At the r²SCAN level, Ba2YIrO6 (space group Fm-3m) shows a Ba-projected ⟨ω<sub>ph</sub>⟩ of 93 1/cm, an Y-projected ⟨ω<sub>ph</sub>⟩ of 204 1/cm, an Ir-projected ⟨ω<sub>ph</sub>⟩ of 204 1/cm and an O-projected ⟨ω<sub>ph</sub>⟩ of 374 1/cm.

According to HSE06+SOC, holes in Mg3ZnO4 (space group Cm) has a Seebeck coefficient S at room temperature and doping concentration 1e+18 cm⁻³ of 649 μV/K, a Seebeck coefficient S at room temperature and doping concentration 1e+19 cm⁻³ of 452 μV/K, a Seebeck coefficient S at room temperature and doping concentration 1e+20 cm⁻³ of 268 μV/K and a Seebeck coefficient S at room temperature and doping concentration 1e+21 cm⁻³ of 136 μV/K.

At the r²SCAN level, Al<sub>16</sub>Co<sub>3</sub>Sc<sub>4</sub> (space group P4/mmm) shows a density of 3.52 g/cm3, a ΔE vs. competing phases of 32 meV/atom, an E<sub>coh</sub> of 4.29 eV atom⁻¹ and a Fermi-level density of states of 0.24 per eV per atom.

At the r²SCAN level, Pt<sub>2</sub>YCa<sub>2</sub> (space group P4/mbm) shows an avg. Bader vol. (Ca) of 14.3 Å^3, an avg. Bader vol. (Y) of 24.4 Å^3 and an avg. Bader vol. (Pt) of 34.2 Å^3.

According to r²SCAN, Ga<sub>3</sub>PtRu<sub>2</sub>Sc<sub>3</sub> (space group P-62m) has an interband ε<sub>2</sub> at 0.5 eV of 70, an interband ε<sub>2</sub> at 0.75 eV of 82, an interband ε<sub>2</sub> at 1 eV of 48, an interband ε<sub>2</sub> at 1.25 eV of 29, an interband ε<sub>2</sub> at 1.5 eV of 16 and an interband ε<sub>2</sub> at 2 eV of 14.

At the r²SCAN level, Fe<sub>3</sub>S (space group I-4) shows a Fermi-level density of states of 0.35 per eV per atom.

According to r²SCAN, Bi<sub>2</sub>LaO<sub>4</sub>Se (space group P4/mmm) has a 11 component of the elastic stiffness tensor in Voigt notation of 143 GPa, a 12 component of the elastic stiffness tensor in Voigt notation of 74.0 GPa, a 13 component of the elastic stiffness tensor in Voigt notation of 20.1 GPa, a 33 component of the elastic stiffness tensor in Voigt notation of 71.2 GPa, a 44 component of the elastic stiffness tensor in Voigt notation of 11.7 GPa and a 66 component of the elastic stiffness tensor in Voigt notation of 64.3 GPa.

According to r²SCAN, the (001) face of Co<sub>2</sub>Gd<sub>3</sub>Ge<sub>4</sub> (space group C2/m) (Gd-terminated, with Co beneath) has an electron work function of 2.76 eV.

At the r²SCAN level, Eu(SeO3)Cl (space group Pnma) shows a c<sub>v</sub> at 298 K of 0.390 kJ/(kg K).

According to r²SCAN, Ba2MnPt4Sn3 (space group P-4m2) has a Fermi-level density of states of 0.48 per eV per atom.

According to r²SCAN, Rh<sub>12</sub>BaP<sub>6</sub> (space group R-3m) has a color coordinate L* of 75, an a* (CIELAB colour) of 0.00, a b* of 1 and a C* (CIELAB color) of 1.

At the r²SCAN level, Al<sub>4</sub>Au<sub>2</sub>Ti<sub>3</sub> (space group I4/mmm) shows a density of 7.35 g/cm3, a ΔE vs. competing phases of 134 meV/atom, an E<sub>coh</sub> of 4.30 eV atom⁻¹ and a Fermi-level density of states of 0.53 per eV per atom.